Computed values

Calculations on orthorhombic PbOs₂O₂Cl₆ [Immm] with r2SCAN+rVV10 yield a magnetization M of 0.00 μB per atom. Calculations on a diplatinum silicide (112)/zinc selenide (110) junction with r2SCAN+rVV10 (remark: this method failed a lab check: work of separation) yield an interfacial work of separation of 1.16 J/m2. With r2SCAN+rVV10 with HSE06 band edges, we obtain for palladium(111)/yttrium orthoaluminate (100) (orthorhombic perovskite type) a φ_Bn of 3.87 eV. With r²SCAN, we obtain for ZrPt2Cu [Pmmn] a reflectance (λ = 450 nm) of 52 %, a reflectance (λ = 550 nm) of 55 %, a reflectance (λ = 633 nm) of 56 % and a reflectance (λ = 650 nm) of 56 %. With HSE, we obtain for rhombohedral BiScS₃ [R3c] a calculated minimum direct band gap of 2.45 eV, a calculated E_g (with SOC) of 1.61 eV and a calculated lowest direct bandgap including spin-orbit interaction of 1.65 eV. With r2SCAN+U, we obtain for monoclinic TiTaO₄ [Pc] a K_0 of 206 GPa. With r2SCAN+rVV10 shifted to the HSE06 gap, we obtain for C10H18O6 [P21/c] a refractive index n at 16° from [100] (λ = 589 nm) of 1.62, a refractive index n_b at 589 nm of 1.64 and a refractive index at 11° from [001] at a wavelength of 589 nm of 1.65. Calculations on SrGeO3 [P-1] with r²SCAN yield a Wulff shape elongation of 1.41, a Wulff shape flatness of 1.56, an area fraction of the dominant facet family in the Wulff shape of 39 %, a Wulff-averaged surface energy of 0.67 J/m2, a formation energy at a particle size of 5 nm of -2.433 eV atom⁻¹ and a Wadell sphericity of the Wulff polyhedron of 0.85. Calculations on cubic Na₃Mg(CO₃)₂Cl [Fd-3] with r²SCAN yield an electron Fröhlich parameter α_e of 3.34, an electron polaron binding energy of 188 meV, an electron-polaron mass m_pol of 1.2 mₑ, a hole Fröhlich parameter α_h of 15.2 and an averaged LO-phonon energy E_LO of 54 meV. With r²SCAN, we obtain for cubic PbCa₃O₄ [Pm-3m] an elastic stiffness constant C44 of 58.55 GPa, a Poisson's ratio (Hill) of 0.258, a longitudinal wave speed c_L in a polycrystal of 6.045 km s⁻¹, a transverse acoustic velocity v_T in polycrystalline form of 3.453 km s⁻¹ and a Θ_D (elastic) of 462.9 K. With r2SCAN+rVV10, we obtain for an aluminum arsenide (110)/BaMg₂Bi₂(10-11) junction an interfacial work of separation of 0.584 J/m2, a minimum distance across the interface d_min of 2.58 Å and an interface dipole potential of 1.13 eV. With r²SCAN, we obtain for rhombohedral Sc₄RuZnGa₂ [R-3m] a NN Sc–Ru separation of 2.78 Å, a NN Sc–Ga separation of 2.82 Å and a NN Sc–Zn separation of 2.88 Å. With r2SCAN+rVV10, we obtain for a rhombohedral alumina(0001)/monolayer molybdenum disulfide junction (remark: this method missed its lab check) a static relative permittivity of the film normal to the interface of 11.3. With r²SCAN, we obtain for tetragonal Al₂SiS [I-42d] (T/K = 300) a cubic anharmonicity of the forces at classical thermal amplitudes as a percentage of the harmonic term of 17, a percent 4-phonon contribution to τ⁻¹ of heat-carrying phonons of 8 and a percentage of lattice thermal conductivity from wave-like tunnelling of 1. Calculations on hexagonal Ca₃Ta₂O₃S₄ [P6₃] with SevenNet-l3i5 (machine-learned potential) yield a cell volume per atom of 18.9 Å3/atom. With r²SCAN, we obtain for tetragonal MgNi₃Zn₂ [P4/mmm] a real part of the dielectric function at 633 nm of -8.5 and an optical dielectric constant (imaginary part, 633 nm) of 14. With r²SCAN, we obtain for cubic Ag₂Ta₂O₇ [Fd-3m] an Ag local moment of 0.41 Bohr magnetons. Calculations on tetragonal UNCl [P4/nmm] (T/K = 300) with r²SCAN yield a median phonon group velocity (heat-carrying modes, minimum-κ direction) of 1.0 km s⁻¹ and a median relaxation time of heat-carrying phonons along the lowest-κ direction of 16 ps. With r2SCAN+rVV10, we obtain for triclinic La₃AlCrSe₇ [P1] an rms displacement of Cr along the a axis at 298 K of 0.102 Å, a square root of the b-axis mean-square displacement of Cr at 298 K of 0.099 Å, a square root of the c-axis mean-square displacement (MSD) of Cr at 298 K of 0.099 Å, an rms displacement of Se along the a axis at 298 K of 0.110 Å, a square root of the b-axis mean-square displacement of Se at 298 K of 0.099 Å and a square root of the c-axis mean-square displacement (MSD) of Se at 298 K of 0.099 Å. With r²SCAN, we obtain for hexagonal RbSrSb [P6₃/mmc] (remark: without LO-TO splitting) a highest optical phonon frequency at Γ of 119 cm^-1. Calculations on conduction electrons in orthorhombic In₄S₃ [Pnnm] with r2SCAN + SOC (remark: The undoped crystal's own electrons and holes change the coefficient by 10 μV/K or more up to 10¹⁸ per cm³ at 900 K, and the second set's often at heavier doping and lower temperature too. Those values hang on the gap, and on giving electrons and holes the same relaxation time. r2SCAN usually makes a gap too narrow. HSE06 gives these bands a gap of 1.03 eV) yield a max. power factor/τ (T = 300 K) of 5.7 ×10¹⁰ W/(m K² s), a max. power factor/τ (T = 600 K) of 18 ×10¹⁰ W/(m K² s) and a max. power factor/τ (T = 900 K) of 32 ×10¹⁰ W/(m K² s). Calculations on interstitial Mo in zinc-blende GaAs [F-43m] with r2SCAN with HSE06 band edges yield a luminescence band width at 300 K for capture of a hole by the defect with charge 0 of 0.23 eV. With r2SCAN+rVV10, we obtain for an indium(001)/PdCu₃(100) junction an interfacial work of separation of 2.49 J/m2, a minimum distance across the interface d_min of 2.52 Å and a contact potential difference Φ(In) − Φ(PdCu₃) of -0.943 eV. With r²SCAN, we obtain for ThCoGe [Pnma] an elastic shear modulus of 58 GPa and an E of 144 GPa. Calculations on valence-band holes in cubic TmRh₃C [Pm-3m] with HSE yield a max. power factor/τ (T = 300 K) of 14 ×10¹⁰ W/(m K² s), a max. power factor/τ (T = 600 K) of 37 ×10¹⁰ W/(m K² s) and a max. power factor/τ (T = 900 K) of 61 ×10¹⁰ W/(m K² s). Calculations on triclinic MgNb₄O₁₀ [P1] with r²SCAN yield a formation energy relative to the convex hull of 73 meV/atom, an atomisation energy per atom of 6.56 eV atom⁻¹ and a mass density of 5.21 g cm⁻³. Calculations on monoclinic Mg₃CdBeSeTe₄ [Cm] with MACE-MPA-0 (machine-learned potential) yield a lowest optical phonon frequency at Γ (imaginary shown as negative) of 31.01 cm^-1. Calculations on conduction electrons in hexagonal SrGaPO [P6₃mc] with r2SCAN + SOC yield a thermoelectric power (TEP) at 600 K with doping of 1e+18 per cubic centimetre of -631 uV/K, a thermoelectric power (TEP) at 600 K with doping of 1e+19 per cubic centimetre of -434 uV/K, a thermoelectric power (TEP) at 600 K with doping of 1e+20 per cubic centimetre of -241 uV/K and a thermoelectric power (TEP) at 600 K with doping of 1e+21 per cubic centimetre of -84 uV/K. With r2SCAN+rVV10, we obtain for monoclinic YAg₂Sn₃Se₆ [C2/m] an occupation n_4p per Se atom of 4.6 and a band center ε_4p − E_F of occupied Se states of -3.16 eV. With r2SCAN+U and HSE06, we obtain for triclinic BaCoP₂O₇ [P-1] a band center of the strongest IR absorption of 1057 cm^-1, an intensity of the strongest IR band of 1273 km/mol, a ΣI_IR of 7022 km/mol and a largest ω_LO among the polar modes of 1260 cm^-1. Calculations on tetragonal Sr₈P₅F [I-4] with r2SCAN+rVV10 yield a m_e* of 0.40 mₑ. Calculations on tetragonal Ti₄Nb₃Bi [P4/mmm] with r²SCAN yield a Fermi-level density of states of 0.76 per eV per atom.